Calculated properties

CaLaPdSi2 [C2/m] by r2SCAN -> real part of the dielectric function at 633 nm 2.2, imaginary part of the dielectric constant at a wavelength of 633 nm 13
Rh5Zn [C2/m] by r2SCAN -> real part of the dielectric function at 633 nm -26, imaginary part of the dielectric constant at a wavelength of 633 nm 25
YPd2Au8 [C2/m, #12] by r2SCAN -> real part of the dielectric function at 633 nm -6.4, imaginary part of the dielectric constant at a wavelength of 633 nm 18
TaNbIr2 [P4/mmm, #123] by r2SCAN -> real part of the dielectric function at 633 nm 15, imaginary part of the dielectric constant at a wavelength of 633 nm 18